Computed values

MoP2 (space group C2/m)
functional: DFT-PBEsol
unit cell volume (Z = 4): 171.3 Å³

Al1 O6 Pa1 Sr2 (space group I4/m, no. 87)
functional: DFT-r2SCAN
volume of the unit cell (20 atoms): 266.2 Å³
volume per atom: 13.31 Å³

Cu1 Mn1 Pd2 (space group Fm-3m, no. 225)
functional: DFT-r2SCAN
volume of the conventional unit cell: 224.6 Å³
number of formula units Z: 4

Ca1 Cl3 Rb1 (space group P4/mbm, no. 127)
functional: DFT-r2SCAN
cell volume V: 302.0 Å³
number of formula units Z: 2
volume per atom: 30.20 Å³

Au2 Ga1 Sn2 (space group Cmc2_1, no. 36)
functional: DFT-PBEsol
unit cell volume: 472.8 Å³
number of formula units Z: 4

C1 Si1 Sn2 (space group Cm, no. 8)
functional: DFT-PBEsol
remark: doubtful: it relaxed to a cell whose proportions differ from the given one's by over 8%
unit cell volume: 169.9 Å³
number of atoms in the cell: 8

LiInC12 (space group P6/mmm)
functional: DFT-PBEsol
volume of the conventional unit cell (Z = 1): 157.8 Å³

Sc8Ti10N21 (space group C2/m)
functional: DFT-r2SCAN
unit cell volume: 854.1 Å³
number of formula units Z: 2

Br1 Cl1 Pb3 S2 (space group Cm, no. 8)
functional: DFT-PBEsol
volume of the unit cell (14 atoms): 440.3 Å³
volume per atom: 31.45 Å³

Ca1 Mg1 S3 Sr1 (space group C2/c, no. 15)
functional: DFT-r2SCAN
unit cell volume (Z = 4): 547.9 Å³

Fe5Zn3 (space group R-3m)
functional: DFT-r2SCAN
conventional cell volume (hexagonal axes): 296.2 Å³
number of atoms in the cell: 24

B1 C1 Rh6 Sm2 (space group Fm-3m, no. 225)
functional: DFT-PBEsol
unit cell volume (40 atoms): 577.8 Å³

Hf2Ge (space group I4/mcm)
functional: r²SCAN+rVV10
unit cell volume: 228.1 Å³
number of atoms in the cell: 12
volume per atom: 19.01 Å³

Au1 F6 Li1 (space group R-3, no. 148)
functional: DFT-r2SCAN
volume of the unit cell (hexagonal axes): 291.1 Å³
number of atoms in the cell: 24

NbNi (space group P4/mmm)
functional: DFT-r2SCAN
cell volume: 28.04 Å³
number of formula units Z: 1

Na1 O3 Ta1 (space group R-3, no. 148)
functional: DFT-r2SCAN
conventional cell volume (hexagonal axes): 384.7 Å³
number of atoms in the cell: 30
volume per atom: 12.82 Å³